Computed values

Calculations on Ir2MnGe in Fm-3m, #225 with DFT (PBEsol) yield a volume per atom of 13.9 Å3/atom.
With r2SCAN+rVV10 shifted to the HSE06 gap, we obtain for C13H20O7 in P2_1, #4 a refractive index at 589 nm in a direction 30° from the a axis of 1.54, a refractive index at 589 nm for light polarized along b of 1.59 and a 589 nm refractive index for polarization 17° off the c-axis of 1.65.
Calculations on CaLiCs2Cl5 in Cmc2_1, #36 with r2SCAN+rVV10 yield a distance to the convex hull of 40 meV atom⁻¹, a crystal binding energy relative to isolated atoms of 3.78 eV/atom and a ρ of 2.91 g/cm3.
Calculations on the (001) CdSb-type zinc monoantimonide surface with r2SCAN meta-GGA yield a surface ionization potential (IP) of 4.67 eV.
With r2SCAN+U, we obtain for Ta2Mn3O8 in I4_1/a, #88 an elastic tensor component C16 of 12.8 GPa.
With r2SCAN+SOC, we obtain for n-type conduction in Hg2Ag2BaO4 in P4/nbm, #125 a peak relaxation-time-normalized power factor at 300 K with S at least 100 μV K⁻¹ in absolute value of 2.3 ×10¹⁰ W/(m K² s), a peak relaxation-time-normalized power factor at 600 K with S at least 100 μV K⁻¹ in absolute value of 6.3 ×10¹⁰ W/(m K² s) and a peak relaxation-time-normalized power factor at 900 K with S at least 100 μV K⁻¹ in absolute value of 13 ×10¹⁰ W/(m K² s).
Calculations on V3MnSe6 in R3, #146 with r2SCAN meta-GGA yield a Mn local moment of 3.98 Bohr magnetons.
Calculations on BiCrS3 in P21/m with r2SCAN+rVV10 yield a volume per atom of 21.9 Å3/atom.
Calculations on Al2Cu3Mg2 in R-3m, #166 with r2SCAN meta-GGA yield a ⟨q_Bader⟩(Mg) of 1.49 e, a ⟨q_Bader⟩(Cu) of -1.82 e and a ⟨q_Bader⟩(Al) of 1.24 e.
With AFQMC, we obtain for cubic perovskite barium metasilicate a volume per atom of 10.8 Å3/atom.
With r2SCAN+SOC, we obtain for n-type conduction in Zn2TeSe in P-4m2, #115 a S at carrier concentration 1e+18 cm⁻³ and T = 300 K of -236 μV/K, a S at carrier concentration 1e+19 cm⁻³ and T = 300 K of -84 μV/K and a S at carrier concentration 1e+20 cm⁻³ and T = 300 K of -26 μV/K.
With r2SCAN+rVV10, we obtain for Pt (100) [Fm-3m]/ErNiSb (100) [F-43m] a minimum interfacial distance of 2.45 Å and an interface dipole of 2.18 eV.
With r2SCAN meta-GGA, we obtain for Ga2Ag4Ca in P4_2/mnm, #136 a resistivity × MFP, worst axis of 15.2 ×10⁻¹⁶ Ω m².
Calculations on PbSnSi2O8 in C2/m, #12 with DFT (PBEsol) yield a softest optical mode frequency at q = 0 (negative if unstable) of 90.69 cm⁻¹.
With r2SCAN meta-GGA, we obtain for Pd3Sc2Ge2 in C2/m, #12 an abs(C_Q) for Ge of 38.3 MHz and a highest nuclear quadrupole resonance frequency of germanium of 6.33 MHz.
Calculations on Cu3AgAl2 in C2/c with r2SCAN meta-GGA yield an imaginary part of the interband dielectric function at 3 eV of 11 and an imaginary part of the interband dielectric function at 5 eV of 6.7.
With r2SCAN+SOC, we obtain for CsCuF6 in R-3m a SOC-corrected r2SCAN band gap of 1.21 eV.
With DFT-LDA, we obtain for CoRu2MgC in P4/mmm, #123 an electronic density of states near the Fermi level (within about 0.2 eV) of 1.008 states/eV per atom.
Calculations on InZnAsSe in R3m, #160 with r2SCAN's bands fitted to HSE06's (with spin-orbit coupling) yield a bandgap of the input band structure (HSE06 with SOC) of 0.90 eV.
Calculations on RhCoZrMg in F-43m, #216 with r2SCAN meta-GGA yield an imaginary part of the interband dielectric function at 0.5 eV of 45, an imaginary part of the interband dielectric function at 0.75 eV of 29, an imaginary part of the interband dielectric function at 1 eV of 20, an imaginary part of the interband dielectric function at 1.25 eV of 21, an imaginary part of the interband dielectric function at 1.5 eV of 23 and an imaginary part of the interband dielectric function at 2 eV of 22.
Calculations on PbS (100) [Fm-3m]/MgO (100) [Fm-3m] with r2SCAN+rVV10 yield a work of interfacial separation of 0.51 J m-2, a minimum interfacial distance of 2.97 Å and an interface dipole of -0.20 eV.
With r2SCAN+rVV10, we obtain for PbSe (100) [Fm-3m]/LaP (100) [Fm-3m] a work of interfacial separation of 1.24 J m-2, a minimum interfacial distance of 2.94 Å and an interface dipole of 0.956 eV.
Calculations on Fe3Na5F14 in P2_1/c, #14 with r2SCAN+U yield a T_C of 87 K, a magnetic ordering temperature in the mean-field approximation of 207 K, a paramagnetic Curie temperature θ_p of -195 K, a magnon bandwidth of 30 meV, a spin-wave stiffness constant D of 75 meV Å² and an exchange stiffness parameter of 0.54 pJ/m. Experimentally, Fe3Na5F14 (γ, P42212) has a Curie temperature of 90 K (powder) and a Curie-Weiss temperature of -95 K (powder).
Calculations on MgTbCsTe3 in Cmcm, #63 with r2SCAN+rVV10 shifted to the HSE06 gap (remark: 4f levels left out) yield a calculated absorption onset energy minus bandgap of 0.13 eV, a threshold energy for direct absorption of 10 per micrometer of 3.00 eV, a direct absorption coefficient at 589 nm of 0.00 per μm and a photovoltaic efficiency limit of a 0.5 μm film from direct optical transitions of 12.1 %.
Calculations on Pd2CoTe2 in Ibam, #72 with r2SCAN+rVV10 yield a particle elongation (Gibbs–Wulff construction) of 1.01, a degree of flatness of the equilibrium particle shape of 1.74, an area fraction of the dominant facet family in the Wulff shape of 41 %, an area-weighted mean surface energy from the Wulff construction of 0.905 J m-2, a formation energy E_f of 5 nm NPs of -0.107 eV/atom and a sphericity of the Wulff shape of 0.88.
With r2SCAN meta-GGA, we obtain for TcCuF7 in C2/c, #15 an electron effective mass m* of 37.00 mₑ.
Calculations on MgCaCs2P2 in P-4m2, #115 with r2SCAN+rVV10 yield a calculated band gap of 1.75 eV.
With r2SCAN meta-GGA, we obtain for PtNa2O3 in Fddd, #70 (at T = 600 K) a 50% thermal conductivity accumulation frequency of 65 cm⁻¹ and a 90% thermal conductivity accumulation frequency of 164 cm⁻¹.
With r2SCAN+rVV10, we obtain for NbTeI3 in P2/c, #13 an energy separation between the two highest valence bands of 0.07 eV.
With r2SCAN meta-GGA, we obtain for Pt3FeSc2Si4 in P-4m2, #115 a magnetic ordering temperature in the mean-field approximation of 431 K, a paramagnetic Curie temperature θ_p of -536 K, a magnon bandwidth of 151 meV and a fastest spin-wave speed of 83 km/s.
Calculations on AuRb3H6 in I4/mmm, #139 with r2SCAN shifted to the HSE06 gap yield a refractive index in the long-wavelength limit of 1.74, a high-frequency relative permittivity of 3.02, a n(589 nm) of 1.80, an optical birefringence (λ → ∞) of 0.032, a birefringence value (Δn) at λ = 589 nm of 0.007 and a threshold energy for direct absorption of 1 per micrometer of 3.78 eV.
Calculations on O 1s in cubic scandium(III) oxide (reference: IrO2, in space group 136) with r2SCAN meta-GGA yield an E_B measured from E_VBM of 527.60 eV, a core-level ΔE_b of -2.40 eV, a core-level shift in the initial-state approximation of -4.00 eV and a core-hole screening contribution to the binding energy shift of 1.60 eV.